First-principles data

SrPdO3 (space group C2/m), +2% biaxial strain in the (010) plane, other dimensions held
functional: PBEsol
static relative permittivity: 21.0

Ir2Ni (space group No. 71), (110) surface plane, 13.0 Å film
functional: rev-vdW-DF2
remark: doubtful: it includes the strain energy of another functional's geometry
surface energy σ: 2.49 J m-2

HoBi (space group Fm-3m)
functional: r2SCAN+rVV10
interband contribution to ε2 at 0.5 eV: 8.3
interband contribution to ε2 at 0.75 eV: 2.1
interband contribution to ε2 at 1 eV: 9.1
interband contribution to ε2 at 1.25 eV: 16
interband contribution to ε2 at 1.5 eV: 14
interband contribution to ε2 at 2 eV: 13

Li3Cu2W4O16 (space group No. 1)
functional: r2SCAN+U
magnetic moment per atom: 0.00 μB/atom